r2SCAN+rVV10 gives Cs$_{2}$N$_{2}$S (#15) an effective hole mass 2° away from the [101] direction of 2.3 m_e, an effective hole mass 2° away from the [10$\bar{1}$] direction of 2.7 m_e and a hole effective mass along [010] of 2.9 m_e. r²SCAN predicts that Sc$_{3}$N$_{2}$ (#166) has an unscreened free-carrier plasma energy ħω_p of 2.83 eV, a minimum unscreened plasma energy over polarizations of 2.04 eV, a lowest plasmon energy of 13.46 eV, an interband transition threshold of 0.42 eV, a fraction of incident sunlight absorbed by an opaque specimen of 59 % and a visible light transmittance of a 10 nm film of 55 %.